HfMnOsV [F4̄3m]; SevenNet-0 (machine-learned potential); volume of the conventional unit cell: 238.9 Å³; number of formula units Z: 4
KN₉Sc₆Zr₂ [P3̄m1]; r2SCAN meta-GGA; unit cell volume (Z = 1): 221.4 Å³
Co₂N₂Sm [I4/mmm]; DFT (PBEsol); unit cell volume: 108.1 Å³; number of atoms in the cell: 10; volume per atom: 10.81 Å³
CdGeTeO6 [P312]; DFT (PBEsol); unit cell volume (Z = 1): 107.9 Å³